Task: estimate the r2SCAN+rVV10 result for herzenbergite (tin monosulfide).
Answer: ρ_calc 5.10 g/cc, ΔE vs. competing phases -87 meV atom⁻¹ and E_coh 3.79 eV/atom
Measurements on it find a density of 5.22 g/cm³ (herzenbergite) and a cohesive energy of 682 kJ/mol (heats of formation).

Task: estimate the r²SCAN result for tetragonal SnGe2Si [I-42d, no. 122].
Answer: ρ_calc 4.92 g/cc, ΔE vs. competing phases 38 meV atom⁻¹ and E_coh 3.88 eV/atom

Task: estimate the r²SCAN result for rhombohedral Ba2OSe [R-3m, no. 166].
Answer: ρ_calc 5.47 g/cc, ΔE vs. competing phases 130 meV atom⁻¹ and E_coh 4.80 eV/atom

Q: What does r²SCAN give for hexagonal KPt3CuAg [P6/mmm, no. 191]?
A: The ρ_calc is 11.99 g/cc, the E_coh is 4.24 eV/atom and the DOS at E_F is 0.76 per eV per atom.

Q: What does r²SCAN give for hexagonal CaZnGe [P6_3/mmc, no. 194]?
A: The ρ_calc is 4.56 g/cc, the ΔE vs. competing phases is -70 meV atom⁻¹, the E_coh is 3.10 eV/atom and the DOS at E_F is 0.10 per eV per atom.

Q: What does r²SCAN give for Co2F7 [Cm]?
A: The ρ_calc is 3.58 g/cc and the E_coh is 3.65 eV/atom.

Q: What does r2SCAN+rVV10 give for tetragonal LaPaO4 [P4/mmm, no. 123]?
A: The ρ_calc is 8.64 g/cc, the ΔE vs. competing phases is 39 meV atom⁻¹ and the E_coh is 7.75 eV/atom.

Q: What does r²SCAN give for YMnGe [Pnma]?
A: The ρ_calc is 5.99 g/cc, the E_coh is 4.45 eV/atom and the DOS at E_F is 0.50 per eV per atom.

Q: What does r²SCAN give for cubic Li2ZnSn [F-43m, no. 216]?
A: The ρ_calc is 4.87 g/cc, the ΔE vs. competing phases is -13 meV atom⁻¹, the E_coh is 2.33 eV/atom and the DOS at E_F is 0.02 per eV per atom.

Q: What does r²SCAN give for hexagonal Ta2AuBe3 [P6_3/mmc, no. 194]?
A: The ρ_calc is 12.68 g/cc, the E_coh is 5.33 eV/atom and the DOS at E_F is 0.62 per eV per atom.

Q: What does LDA give for orthorhombic Ru2Be [Fddd, no. 70]?
A: The ρ_calc is 10.52 g/cc and the DOS at E_F is 0.95 per eV per atom.

Task: estimate the r²SCAN result for tetragonal Y2Pt2Sn [P4/mbm, no. 127].
Answer: ρ_calc 10.39 g/cc, E_coh 5.78 eV/atom and DOS at E_F 0.44 per eV per atom

Task: estimate the r²SCAN result for hexagonal Sr2Pt2SiP [P-6m2, no. 187].
Answer: ρ_calc 7.62 g/cc, ΔE vs. competing phases 74 meV atom⁻¹, E_coh 4.94 eV/atom and DOS at E_F 0.60 per eV per atom

Q: What does r²SCAN give for rhombohedral PrCuO2 [R-3m, no. 166]?
A: The ρ_calc is 5.57 g/cc and the ΔE vs. competing phases is 36 meV atom⁻¹.

Q: What does r²SCAN give for orthorhombic Mg3V5B12 [Pmm2, no. 25]?
A: The ρ_calc is 4.29 g/cc, the ΔE vs. competing phases is 126 meV atom⁻¹, the E_coh is 5.63 eV/atom and the DOS at E_F is 0.25 per eV per atom.

Q: What does r²SCAN give for half-Heusler TiNiPb?
A: The ρ_calc is 9.64 g/cc, the ΔE vs. competing phases is -31 meV atom⁻¹ and the E_coh is 4.35 eV/atom.

Q: What does PBE give for cubic LaPd3O4 [Pm-3n, no. 223]?
A: The ρ_calc is 8.20 g/cc, the ΔE vs. competing phases is 36 meV atom⁻¹, the E_coh is 4.84 eV/atom and the DOS at E_F is 0.42 per eV per atom.

Task: estimate the r2SCAN+rVV10 result for scheelite-type sodium pertechnetate.
Answer: ρ_calc 3.87 g/cc, ΔE vs. competing phases -150 meV atom⁻¹ and E_coh 4.99 eV/atom

Q: What does r2SCAN+rVV10 give for monoclinic GeNb2Te4 [P2_1/c, no. 14]?
A: The ρ_calc is 6.86 g/cc, the ΔE vs. competing phases is -24 meV atom⁻¹ and the E_coh is 4.49 eV/atom.

Task: estimate the r2SCAN+rVV10 result for tetragonal Ta2Te [P4/nmm, no. 129].
Answer: ρ_calc 12.58 g/cc, ΔE vs. competing phases -3 meV atom⁻¹, E_coh 6.65 eV/atom and DOS at E_F 0.82 per eV per atom

Task: estimate the r²SCAN result for orthorhombic LaOsRh2Si2 [Cmmm, no. 65].
Answer: ρ_calc 9.82 g/cc, ΔE vs. competing phases 90 meV atom⁻¹, E_coh 6.25 eV/atom and DOS at E_F 0.35 per eV per atom

Q: What does r2SCAN+rVV10 give for orthorhombic Cs2PdPb5 [Cmcm, no. 63]?
A: The ρ_calc is 7.07 g/cc, the ΔE vs. competing phases is 48 meV atom⁻¹, the E_coh is 2.96 eV/atom and the DOS at E_F is 0.38 per eV per atom.

Task: estimate the r2SCAN+rVV10 result for trigonal Hg2TiSe2 [P-3m1, no. 164].
Answer: ρ_calc 8.34 g/cc, ΔE vs. competing phases 20 meV atom⁻¹, E_coh 3.12 eV/atom and DOS at E_F 0.11 per eV per atom

Q: What does r²SCAN give for monoclinic Na2Zn2Si2O7 [C2, no. 5]?
A: The ρ_calc is 3.46 g/cc, the ΔE vs. competing phases is 33 meV atom⁻¹ and the E_coh is 5.02 eV/atom.